Computed values

- Sc₃Zr₂N₅ (I4/mmm, no. 139): r2SCAN+rVV10 unit cell volume (20 atoms) 231.2 Å³
- hexagonal MgB₂: MS2 unit cell volume 28.41 Å³, number of atoms in the cell 3, volume per atom 9.469 Å³
- MgSn2O5 (Cmcm): DFT (r2SCAN) unit cell volume 415.4 Å³, number of atoms in the cell 32
- V5Mo3 (Cmmm): hybrid DFT (HSE06) unit cell volume 222.2 Å³, number of formula units Z 2
- ScCrIr2Sb2 (Pmn21): DFT (r2SCAN) unit cell volume (Z = 2) 237.8 Å³
- WGe2 (I4/mmm): PET-OMAD-S (machine-learned potential) unit cell volume 89.42 Å³, number of formula units Z 2, volume per atom 14.90 Å³
- YBO₃ (R-3c, no. 167): hybrid DFT (HSE06) unit cell volume (hexagonal axes) 355.8 Å³, number of formula units Z 6
- InGa₂Al₂As₅ (I-4m2, no. 119): GFN1-xTB (tight binding) unit cell volume 467.9 Å³, number of formula units Z 2
- Cu₄Zn₂Si₂Se₅S₃ (P1, no. 1): hybrid DFT (HSE06) unit cell volume 324.6 Å³, number of formula units Z 1
- Na₂CdTe₂ (P-4m2, no. 115): HSEsol unit cell volume 170.9 Å³, number of atoms in the cell 5, volume per atom 34.18 Å³
- UNpTi (P-6m2, no. 187): DFT (r2SCAN) unit cell volume 54.03 Å³, number of atoms in the cell 3
- hawleyite (CdS): MACE-MPA-0 (machine-learned potential) unit cell volume 210.4 Å³, number of formula units Z 4
- La₂Pd₂ZnHgGa₄ (C222, no. 21): hybrid DFT (HSE06) unit cell volume 408.8 Å³, number of atoms in the cell 20
- Zr₃S₄ (Cmmm, no. 65): DFT (PBE) unit cell volume (Z = 2) 275.5 Å³
- α-BeI₂: MACE-MPA-0+D3(BJ) (machine-learned potential) unit cell volume 385.8 Å³, number of atoms in the cell 12, volume per atom 32.15 Å³
- zinc-blende ZnSe (F-43m, no. 216): PET-OMAD-S (machine-learned potential) unit cell volume (Z = 4) 178.9 Å³